V in Im-3m, Pd substituting for V, 1 in 32 by r2SCAN → substitutional energy -1.0 eV
CsPuBr6 in R-3m by r2SCAN+rVV10 shifted to the HSE06 gap → calculated absorption onset relative to the band gap 0.13 eV, photon energy at which the direct absorption coefficient reaches 10 μm⁻¹ 1.82 eV, coefficient of direct absorption for 589 nm light 11 per μm, ideal solar cell efficiency η (thickness L = 0.5 μm, direct absorption) 28.1 %
Cs3RbK2Cl6 in C2/m, No. 12 by HSE06 → calculated minimum direct energy gap 6.32 eV, calculated band gap including spin-orbit coupling 6.28 eV
Hf4MoN2 in I4/mmm, No. 139 by r2SCAN → volume 15 Å3/atom
HfRh2IrB in P4/mmm, No. 123, Ir-193 Moessbauer spectrometry by r2SCAN → Ir Mössbauer shift δ (w.r.t. Ir metal) -0.17 mm/s
FeCo2PtNi4 in P4/mmm, Pd substituting for Pt, 1 in 4 by r2SCAN → D(E) averaged from about 0.4 eV below to about 0.4 eV above EF 0.740 states/eV per atom, spin polarization near the Fermi level -64.06 %, net magnetic moment of the simulation cell (spin only) 41.28 μB, largest on-site spin moment 3.144 μB
SnP2N4 in Cmm2, No. 35 by r2SCAN → effective mass of electrons 2.00 m_e
Ni2Pd3 in C2/c, No. 15 by r2SCAN → crystal density 10.8 g/cm^3
NaSc2AsO6 in R3, No. 146 by HLE17 → effective mass of electrons 1.39 m_e
Mn3TeS8 in R-3m, No. 166 by r2SCAN+rVV10 → magnetization 0.44 T, DOS spin polarization at EF 100 %
Cd2Fe2O7 in Fd-3m, No. 227 by r2SCAN+U → effective valence band density of states (300 K) 7.1e+20 per cm³, VB1–VB2 splitting in the spin channel of the VBM 0.00 eV, energy distance to the opposite-spin VBM 0.31 eV
YAl3O6 in C2/m by r2SCAN → net spin moment 0.0 Bohr magnetons per atom
Bi2Te2S (0001) (R-3m) on top of HfZrO4 (001) (P21) [ferroelectric hafnia (100)] by r2SCAN+rVV10 with HSE06 band edges → valence band lineup (film measured from the substrate) 2.79 eV
Mg4PdPt3 in R-3m by r2SCAN → reflectivity at 450 nm 64 %, reflectivity at 550 nm 64 %, reflectivity at 633 nm 68 %, reflectivity at 650 nm 68 %
CaPd2Ga3 in P6/mmm, No. 191 by r2SCAN → reflectivity at 450 nm 57 %, reflectivity at 550 nm 60 %, reflectivity at 633 nm 67 %, reflectivity at 650 nm 69 %
Y5CSe4 in I4/m, No. 87 by r2SCAN → bulk modulus K 82 GPa
a-Ge21Se43Te36 by r2SCAN with HSE06's shift (remark: a learned potential made the glass) → n at 1550 nm 3.019
CdZnGe2As4 in I-4, No. 82 by r2SCAN → crystal density 5.41 g/cm^3, E_hull (compound itself excluded from the hull) 10 meV/atom, crystal binding energy relative to isolated atoms 2.90 eV per atom
GaSF in Pnnm, No. 58, 2D sheet, 3-layer stack by HISS → effective mass of electrons 0.33 m_e
Mg2LaNbO6 in I4/m by r2SCAN → volume 14 Å3/atom
TaNbCo2Si2 in P-4m2, No. 115 by r2SCAN → enthalpy of formation -0.6 eV per atom
Cs2Sr2AsP in P4mm by r2SCAN+rVV10 → conduction-band density-of-states effective mass 0.29 m_e, effective density of states for electrons at T = 300 K 3.9e+18 per cm³, E_CB2 − E_CB1 0.03 eV, effective hole mass 1.2 m_e, hole density-of-states effective mass 1.9 m_e, effective valence band density of states (300 K) 6.4e+19 per cm³
InSn2Se3 in Immm, No. 71 by r2SCAN+rVV10 → N(EF) including spin-orbit coupling 0.24 per eV per atom
Sr2PtBr8 in C2/m by r2SCAN+rVV10 → EFG tensor eigenvalue Vzz for Sr -3.34 ×10²¹ V/m², ηQ(Sr) 0.38, absolute value of eQV_zz/h at the strontium nucleus 24.6 MHz, highest zero-field quadrupole resonance frequency of the Sr nuclei 4.06 MHz